First-principles data

[PBE+D3(BJ)] B6N5P [Amm2, no. 38]: unit cell volume (24 atoms) = 240.0 Å³
[rigid-ion Morse (force field)] Ba2TiZrO6 [P4/mmm, no. 123]: unit cell volume (10 atoms) = 137.7 Å³
[DFT (r2SCAN)] La3BiPd4O10 [Pm, no. 6]: unit cell volume (Z = 1) = 253.4 Å³, volume per atom = 14.08 Å³
[DFT-LDA] ZrWIr6 [P4/mmm, no. 123]: unit cell volume = 116.2 Å³, number of atoms in the cell = 8, volume per atom = 14.52 Å³
[DFT (r2SCAN)] BaYPd2 [P4/mmm, no. 123]: unit cell volume (Z = 1) = 99.80 Å³
[DFT (PBEsol)] cubic perovskite calcium titanate: unit cell volume (5 atoms) = 56.75 Å³
[DFT (r2SCAN)] lithium nitride [P6/mmm, no. 191]: unit cell volume = 43.52 Å³, number of atoms in the cell = 4
[r²SCAN+U+rVV10] layered lithium chromium oxide [R-3m, no. 166]: unit cell volume (hexagonal axes, Z = 3) = 103.6 Å³